r2SCAN predicts that tetragonal ZrTiSi₂O₈ [No. 119] has a volume of the conventional unit cell of 248.8 Å³ and a number of formula units Z of 2.